Simulation summary

| Crystal | Space group | Functional | Remark | Result |
|---|---|---|---|---|
| K2MgPbTe4 | I-42m | HSE | - | unit cell volume 566.2 Å³; number of formula units Z 2 |
| ZrMoSe4 | Pmmn | GFN1-xTB (tight binding) | doubtful: it relaxed to a cell whose proportions differ from the given one's by over 8% | conventional cell volume 263.0 Å³; number of atoms in the cell 12 |
| Rb4SnSeCl4 | C2/m | r2SCAN+rVV10 | - | volume of the unit cell (40 atoms) 1356 Å³; volume per atom 33.89 Å³ |
| Mg2NF | R-3m | r²SCAN | - | volume of the unit cell (hexagonal axes) 131.9 Å³; number of formula units Z 3 |
| NaRh4As12 | Im-3 | GGA-PBEsol | - | unit cell volume 615.1 Å³; number of formula units Z 2 |
| Li2WO3(TeO3) | P21/c | GGA-PBE | - | unit cell volume 508.8 Å³; number of atoms in the cell 40; volume per atom 12.72 Å³ |
| Cu2Si2S5 | Cmc2_1 | r2SCAN+rVV10 | - | unit-cell volume (Z = 4) 672.1 Å³ |
| rock salt SnSe | Fm-3m | r2SCAN+rVV10 | - | unit cell volume (8 atoms) 214.6 Å³ |
| ErSc3O6 | Ibca | r²SCAN | - | cell volume 998.4 Å³; number of atoms in the cell 80 |
| LaYAl2O6 | P4/mmm | MACE-MPA-0+D3(BJ) (machine-learned potential) | - | unit cell volume (Z = 1) 104.7 Å³ |
| RhCuZn2 | I4/mmm | r²SCAN | - | volume of the conventional unit cell (Z = 2) 103.3 Å³; volume per atom 12.91 Å³ |
| Li3Ca3Zn5Sn | Imm2 | r²SCAN | - | volume of the conventional unit cell 503.4 Å³; number of atoms in the cell 24 |